Computed values

When Fe4 Nb1 Pt5 in No. 123 is calculated with r²SCAN, the formation energy from the elements is -0.41 eV/atom.